[r²SCAN+rVV10] TlK2TeS (P21/m): per-atom electron population of the occupied K(3p) states = 6.0, K 3p-band center vs. E_F (occupied states) = -14.54 eV, per-atom electron population of the occupied Tl(6s) states = 1.5, Tl 6s-band center vs. E_F (occupied states) = -6.01 eV, per-atom electron population of the occupied Tl(6p) states = 1.6, per-atom electron population of the occupied Te(5s) states = 1.8